| Crystal | Space group | Theory | Result |
|---|---|---|---|
| Mn2Sn(PO4)3 | No. 167 | r2SCAN+U | occupation n_3p per P atom 1.1; band center ε_3p − E_F of occupied P states -6.58 eV; occupation n_2p per O atom 5.1; band center ε_2p − E_F of occupied O states -4.48 eV |
| Mg8RuZn2 | No. 12 | r2SCAN | occupation n_4d per Ru atom 8.3; band center ε_4d − E_F of occupied Ru states -1.48 eV; occupation n_3d per Zn atom 10; band center ε_3d − E_F of occupied Zn states -7.55 eV |